* K3La3ZrSe8 in R-3m: r2SCAN+rVV10 EFG V_zz (K) -1.25 ×10²¹ V/m², K quadrupolar asymmetry parameter η_Q 0.18, absolute value of eQV_zz/h at the potassium nucleus 1.82 MHz, highest ν_NQR(K) 0.916 MHz, EFG V_zz (La) 6.19 ×10²¹ V/m², La quadrupolar asymmetry parameter η_Q 0.15
* VTiMnS₄ in Cm: r2SCAN modulus of elasticity in shear 44.9 GPa, tensile modulus 112 GPa, Poisson's ratio (μ) 0.25, calculated density 3.79 g/cm3, bulk modulus under hydrostatic loading 73.3 GPa, universal anisotropy index A^U 0.12
* AlSiTe in R-3m, at 300 K: r2SCAN+rVV10 phonon thermal conductivity along the a axis 32 W/m·K, κ_L along b 32 W/m·K, lattice thermal conductivity along the c axis 2.2 W/m·K
* Ga₂Ti₆O in Fm3̄m: r2SCAN BTE-calculated LTC along the a axis at 300 K using r2SCAN 12.88 W/m·K, κ_L along b at 300 K (r2SCAN, phonon BTE) 12.88 W/m·K, r2SCAN BTE lattice thermal conductivity along c at 300 K 12.88 W/m·K, Λ_50 at 300 K (phonon BTE, r2SCAN) 24.2 nm, κ_L (avg., isotopically pure, 300 K, r2SCAN-BTE) 13.34 W/m·K, τ_4ph⁻¹/τ_tot⁻¹ for heat-carrying modes (r2SCAN-BTE, T = 300 K) 4.8 %
* La₂Mg₃Ba in P4/mmm: HSE06 atomic volume 34.7 Å³/atom
* IrCoTlCl₆ in C2: r2SCAN+U+rVV10 electron effective mass m_n* (density of states) 14 m_e, effective density of states at the conduction band edge at 300 K 1.4e+21 per cm³, gap to the next-higher conduction band in the same spin channel 0.08 eV, effective mass of a hole (m*_h) 3.5 m_e, hole DOS effective mass 7.0 m_e, effective density of states at the valence band edge at 300 K 4.6e+20 per cm³
* TaB₆ in P3m1: r2SCAN theoretical band gap 0.00 eV
* IrCoSr₂Si₂ in P4̄m2: r2SCAN+rVV10 B_0 43 GPa
* Al₂BaSi₃O₄N₄ in Cmc2₁: r2SCAN largest electronic linear electro-optic coefficient r^el 0.42 pm/V
* MgCa₄ in I4/m: r2SCAN Ca–Mg nearest-neighbor distance 3.45 Å
* Sn₆SrBa in P6̄m2: r2SCAN absolute value of eQV_zz/h at the strontium nucleus 9.86 MHz, highest ν_NQR(Sr) 1.64 MHz
* GeAsSe in Pnna: r2SCAN+rVV10 layer thickness z_max − z_min from atomic coordinates 3.38 Å, center-to-center distance between adjacent layers in the bulk 5.95 Å, shortest interlayer contact 3.65 Å
* ZnMgBa₂ in P4/mmm: r2SCAN Ba 5d PDOS at E_F (states/eV/Ba atom) 0.96, Zn 3d PDOS at E_F (states/eV/Zn atom) 0.004
* CsCl-type IrSc(211) slab: r2SCAN surface energy per unit area 2.27 J m-2
* GaCaN in P4/nmm: r2SCAN (remark: metallic, and in good metals electrons carry most of the heat) electronic thermal conductivity LσT at 300 K (Wiedemann–Franz) 52 W/m·K, Pugh ratio (K/G) 1.47, P-wave velocity V_P 6.08 km/s, shear sound velocity 3.63 km/s, Debye sound velocity v_D 4.02 km/s, Debye temperature T_D 476 K, minimal lattice thermal conductivity (k_min) 1.2 W/m·K
* Zn₂PdCa₂ in Immm: r2SCAN atomic volume 21.8 Å³/atom
* MnZr₅ in P4/mmm: r2SCAN E_form 0.03 eV/atom
* PbGeO₃ in R3̄: r2SCAN net spin moment 0.00 Bohr magnetons per atom
* cubic Ar(111)/cubic Cu₃TaS₄(110), fit 2: r2SCAN+rVV10 work of separation 0.149 J m-2, minimum interfacial distance 3.29 Å, interfacial dipole energy -0.265 eV
* Zn₂Ag₃F₇ in I4/mmm, P = 8 GPa: r2SCAN theoretical minimum vertical band gap 2.024 eV
* orthorhombic FeAl₃Si₂(001)/zinc-blende ZnTe(100): r2SCAN+rVV10 minimum interfacial distance 2.44 Å, interfacial dipole energy 0.891 eV
* TlAlS2 in I4/mcm: HSE06 softest optical mode frequency at q = 0 (negative if unstable) -63.63 cm⁻¹
* PuH2CP2O6 in C2/m: r2SCAN shifted to the HSE06 gap index of refraction at 20° to the a-axis for a wavelength of 589 nm 1.81, principal refractive index at 589 nm (4° from b) 1.87, index of refraction at 589 nm for light polarized 44° from the c-axis 1.91
* 1L-GaSe/1L-MgPSe₃: r2SCAN+rVV10 with HSE06 band edges (remark: this method failed a lab check: barrier for holes) VBO (MgPSe₃ relative to GaSe) -0.257 eV
* NbMoZn4 in F-43m: r2SCAN reflectance trough wavelength 660 nm, reflectivity at the dip 52 %
* K5AuP2 in P63/mmc, C on P's site, in the growth that favours it most: r2SCAN+rVV10 with HSE06 band edges ΔE_f(q = +1) with the Fermi energy at the VBM 2.79 eV, ΔE_f(q = 0) with the Fermi energy at the VBM 3.39 eV, ΔE_f(q = -1) with the Fermi energy at the VBM 4.73 eV
* SrGa2UBr8 in P2/m: r2SCAN+U hole effective mass m_h* at 6° from [001] 1.5 m_e, hole effective mass at 6° from the normal to the bc plane 3.2 m_e, effective hole mass parallel to b 26 m_e
* LaGaOS2 in Pbcm, self-trapped hole: r2SCAN E_trap 0.31 eV, level energy relative to the VBM (E − E_VBM) 1.22 eV, lattice distortion energy 0.91 eV
* Mn2VGa in Fm-3m, neutral Mn vacancy, Mn-rich: r2SCAN ΔE_f without atomic relaxation 1.58 eV, ΔM_net -3.7 Bohr magnetons
* PtRuP₄ in P2₁: r2SCAN+rVV10 modulus of elasticity in shear 125 GPa, tensile modulus 308 GPa
* antiperovskite Lu3AlC in Pm-3m: OFR2 electronic density of states near the Fermi level (within about 0.2 eV) 0.159 states/eV per atom
* Ta₂Sr₃O₂N₄ in I4/mmm: r2SCAN theoretical band-gap energy (incl. SOC) 0.00 eV